Calculated properties

Task: estimate the GGA-PBEsol result for L12 Pt$_{3}$Sn [No. 221].
Answer: conventional cell volume (4 atoms) 64.31 Å³ and volume per atom 16.08 Å³

Q: What does r2SCAN meta-GGA give for Zr$_{4}$InAlN$_{2}$ [No. 187]?
A: The conventional cell volume is 135.5 Å³ and the number of formula units Z is 1.